Calculated properties

[DFT-r2SCAN] ThLi2N2 (space group #164): cell volume V (Z = 1) = 65.00 Å³
[DFT-HSE06] Ag2Pt3 (space group #164): cell volume V = 79.31 Å³, number of formula units Z = 1, volume per atom = 15.86 Å³
[DFT-PBEsol] AlNaSiO4 (space group #82): cell volume V (Z = 2) = 187.9 Å³
[DFT-r2SCAN] In2PAs (space group #166): cell volume V (hexagonal axes) = 262.4 Å³, number of formula units Z = 3
[r2SCAN+rVV10] Hf5Sc17CsSe24S12 (space group #1): cell volume V (59 atoms) = 1401 Å³
[DFT-PBEsol] Sn3Ni4Y2Mg (space group #115): cell volume V (10 atoms) = 184.7 Å³
[DFT-r2SCAN] ZnGeAsP (space group Cc): cell volume V (Z = 4) = 338.6 Å³
[DFT-PBEsol] Al5Rh3 (space group #35): cell volume V = 225.1 Å³, number of atoms in the cell = 16
[PET-MAD-S 1.6 (machine-learned potential)] Hg2SSe (space group #156): cell volume V = 223.6 Å³, number of formula units Z = 2, volume per atom = 27.95 Å³
[MACE-MPA-0 (machine-learned potential)] VRbCl6 (space group #216): cell volume V (32 atoms) = 1032 Å³
[MACE-MPA-0 (machine-learned potential)] PtPd3Se4S4 (space group #2) (remark: doubtful: it relaxed to a cell whose proportions differ from the given one's by over 8%): cell volume V (12 atoms) = 282.2 Å³
[DFT-PBEsol] HgRhPd3La (space group #160): cell volume V (hexagonal axes, 18 atoms) = 323.4 Å³
[PET-OMAD-S (machine-learned potential)] Si3Ge (space group P-4m2): cell volume V (4 atoms) = 82.38 Å³, volume per atom = 20.60 Å³
[DFT-r2SCAN] PtSi2 (space group #225): cell volume V (12 atoms) = 191.6 Å³
[PET-OMat-S (machine-learned potential)] Ni2LaSi3 (space group #191): cell volume V = 90.88 Å³, number of formula units Z = 1, volume per atom = 15.15 Å³
[WC] TlNaKPO4 (space group #82): cell volume V (Z = 2) = 252.9 Å³
[DFT-PBEsol] AlSc5N6 (space group #10): cell volume V = 128.5 Å³, number of atoms in the cell = 12
[r2SCAN+SOC] TiHf2Ga (space group P4/mmm): cell volume V (4 atoms) = 74.17 Å³, volume per atom = 18.54 Å³
[r2SCAN+rVV10] Ga2MgTe2Se2 (space group #166): cell volume V (hexagonal axes, 21 atoms) = 578.8 Å³, volume per atom = 27.56 Å³
[DFT-PBE] AlInAs2 (space group #31): cell volume V (8 atoms) = 212.4 Å³
[DFT-r2SCAN] ZnIr2Mg2 (space group #139): cell volume V (Z = 2) = 152.5 Å³
[DFT-r2SCAN] AgLa2CsSe4 (space group #63): cell volume V = 1017 Å³, number of formula units Z = 4, volume per atom = 31.78 Å³
[DFT-r2SCAN] B2 potassium chloride: cell volume V (2 atoms) = 53.50 Å³, volume per atom = 26.75 Å³
[r2SCAN+rVV10] AgSc2O6P (space group #2): cell volume V (20 atoms) = 261.8 Å³
[rev-vdW-DF2] ZnSnO2 (space group P21/m): cell volume V = 123.2 Å³, number of formula units Z = 2, volume per atom = 15.40 Å³
[r2SCAN+rVV10] CrB-type GaLa: cell volume V = 220.5 Å³, number of atoms in the cell = 8, volume per atom = 27.56 Å³
[DFT-r2SCAN] Ca5Sn2 (space group Cccm): cell volume V = 910.8 Å³, number of atoms in the cell = 28, volume per atom = 32.53 Å³
[DFT-r2SCAN] Zn3Pd2Ca (space group #191): cell volume V = 103.6 Å³, number of formula units Z = 1
[CHGNet 0.3.0 (machine-learned potential)] LaYV2O6 (space group P4/mmm) (remark: not the ground state): cell volume V (Z = 1) = 120.8 Å³
[DFT-PBEsol] SnPbLi2Te4 (space group #82): cell volume V = 567.9 Å³, number of formula units Z = 2
[DFT-HSE06] Al2CuW (space group #139): cell volume V = 114.2 Å³, number of formula units Z = 2
[EAM (force field)] NiPtFe2 (space group #166): cell volume V (hexagonal axes, 12 atoms) = 143.6 Å³